First-principles data

r²SCAN+rVV10 with HSE06 band edges predicts that a Se-site vacancy in ordered ZnTe<sub>0.5</sub>Se<sub>0.5</sub> (P3m1) has a (2+/0) CTL above the VBM of 0.53 eV and a (2+/0) CTL below the CBM of 0.97 eV.